DFT results

According to r²SCAN+rVV10, SnP2O6 in Pbca has an E above hull of 23 meV/atom, an atomization energy per atom of 5.22 eV/atom, a mass per unit volume of 3.41 g/cc and an E_form (SOC) of -2.147 eV/atom. In experiments on SnP2O6 (amorphous), the density is 3.38 g/cm³ (296 K).
At the r²SCAN+U level, VAlCa₂O₅ in Cm shows an E above hull of 0.0 meV/atom and a mass per unit volume of 3.67 g/cc.
According to r2SCAN, K2PbSi4O10 in P-1 has an E above hull of 0.0 meV/atom, an atomization energy per atom of 5.73 eV/atom, a mass per unit volume of 3.57 g/cc and an E_form (SOC) of -2.681 eV/atom.
According to r²SCAN+U+rVV10, NiBrCl₂ in P-1 has an E above hull of 52 meV/atom and a mass per unit volume of 3.59 g/cc.
According to r2SCAN, V₃AgO₈ in P-3m1 has an E above hull of 102 meV/atom, an atomization energy per atom of 5.43 eV/atom and a mass per unit volume of 3.96 g/cc.
According to r2SCAN, Ag₃RhP₂O₈ in C2/m has an E above hull of 2 meV/atom, an atomization energy per atom of 4.55 eV/atom and a mass per unit volume of 6.15 g/cc.
At the r²SCAN+rVV10 level, SrAgTl₂Cl₅ in Cmc2₁ shows an E above hull of 36 meV/atom, an atomization energy per atom of 3.46 eV/atom, a mass per unit volume of 5.13 g/cc and an E_form (SOC) of -1.598 eV/atom.
At the r²SCAN+rVV10 level, YO₂H₂Cl in P2₁/m shows an E above hull of 0.0 meV/atom, an atomization energy per atom of 5.03 eV/atom and a mass per unit volume of 3.76 g/cc.
At the r²SCAN+U level, V₆O₇F₅ in P1 shows an E above hull of 24 meV/atom and a mass per unit volume of 4.39 g/cc.
According to r2SCAN, Sc₂SrBa₂O₆ in I4/mmm has an E above hull of 0.0 meV/atom, an atomization energy per atom of 6.18 eV/atom and a mass per unit volume of 5.18 g/cc.
At the r²SCAN+rVV10 level, C₁₀H₁₀ClNO₄ in P2₁/m shows an E above hull of 229 meV/atom, an atomization energy per atom of 4.92 eV/atom and a mass per unit volume of 1.63 g/cc.
At the r²SCAN+rVV10 level, CdRb₄Cl₆ in R-3c shows an E above hull of 0.0 meV/atom, an atomization energy per atom of 3.23 eV/atom and a mass per unit volume of 3.26 g/cc.
At the r2SCAN level, Ca2TiO4 in Fddd shows an E above hull of 47 meV/atom, an atomization energy per atom of 6.23 eV/atom and a mass per unit volume of 3.18 g/cc.
According to r²SCAN+rVV10, UBi₂Na₃Se₆ in C2/m has an E above hull of 17 meV/atom, an atomization energy per atom of 3.65 eV/atom, a mass per unit volume of 6.23 g/cc and an E_form (SOC) of -1.036 eV/atom.
According to r²SCAN+rVV10, NpCmPo6 in Amm2 (remark: One compound that might be among its lowest competing phases, NpPo5 (structure by analogy, space group Pna2_1, with 24 atoms in its primitive cell), went uncalculated, so the energy above the hull may be too low) has an E above hull of 0.0 meV/atom.
At the r2SCAN level, LiCs₂AsO₄ in Cmc2₁ shows an E above hull of 0.0 meV/atom, an atomization energy per atom of 4.09 eV/atom and a mass per unit volume of 4.55 g/cc.
At the r²SCAN+rVV10 level, Fr₅HBr₄ in I4/mmm shows an E above hull of 66 meV/atom, a mass per unit volume of 4.99 g/cc and an E_form (SOC) of -1.574 eV/atom.
At the r²SCAN+U level, Rb3CuNi2F9 in C2/m shows an E above hull of 13 meV/atom and a mass per unit volume of 4.93 g/cc.
According to r²SCAN+rVV10, Sb2PoSe2 in R3m has an E above hull of 6 meV/atom, an atomization energy per atom of 2.89 eV/atom, a mass per unit volume of 6.90 g/cc and an E_form (SOC) of -0.182 eV/atom.
At the r²SCAN+rVV10 level, LiK₂PSe₄ in Fddd shows an E above hull of 62 meV/atom, an atomization energy per atom of 3.17 eV/atom and a mass per unit volume of 3.09 g/cc.
At the r²SCAN+U level, CeRb₃F₆ in Fm-3m shows an E above hull of 106 meV/atom and a mass per unit volume of 3.58 g/cc.
At the r2SCAN level, TaInCa₂O₆ in C2/m shows an E above hull of 30 meV/atom, an atomization energy per atom of 6.11 eV/atom, a mass per unit volume of 6.19 g/cc and an E_form (SOC) of -2.950 eV/atom.
At the r2SCAN level, Al₂MgCa₂Si₃O₁₂ in P1 shows an E above hull of 15 meV/atom, an atomization energy per atom of 6.30 eV/atom and a mass per unit volume of 3.37 g/cc.
At the r²SCAN+U level, AgVP2O7 in P21/c shows an E above hull of 0.0 meV/atom and a mass per unit volume of 4.19 g/cc.
At the r²SCAN+rVV10 level, C10H14INO3 in P-1 shows an E above hull of 190 meV/atom, an atomization energy per atom of 4.59 eV/atom, a mass per unit volume of 1.94 g/cc and an E_form (SOC) of -0.289 eV/atom.
According to r²SCAN+rVV10, C₁₅H₁₄BrN in Cc has an E above hull of 206 meV/atom, an atomization energy per atom of 5.00 eV/atom and a mass per unit volume of 1.55 g/cc.
According to r²SCAN+rVV10, Er₂SmNa₃Te₆ in C2/m (remark: 4f levels left out) has an E above hull of 2 meV/atom, a mass per unit volume of 5.89 g/cc and an E_form (SOC) of -1.546 eV/atom.
According to r²SCAN+rVV10, C₁₁H₁₆O₃ in C222₁ has an E above hull of 104 meV/atom, an atomization energy per atom of 4.68 eV/atom and a mass per unit volume of 1.44 g/cc.
According to r²SCAN+rVV10, GeBr₄ (germanium(IV) bromide) in P2₁/c has an E above hull of 0.0 meV/atom, an atomization energy per atom of 2.67 eV/atom and a mass per unit volume of 3.90 g/cc.
According to r²SCAN+rVV10, RbK5O2Cl2 in Amm2 has an E above hull of 38 meV/atom, an atomization energy per atom of 2.98 eV/atom and a mass per unit volume of 2.38 g/cc.
According to r²SCAN+U, Mn₇H₄P₆O₂₄ in P-1 has an E above hull of 0.0 meV/atom and a mass per unit volume of 3.51 g/cc.
According to r²SCAN+rVV10, ZnRb₂Cs₂As₂ in R-3m has an E above hull of 2 meV/atom, an atomization energy per atom of 2.15 eV/atom and a mass per unit volume of 3.65 g/cc.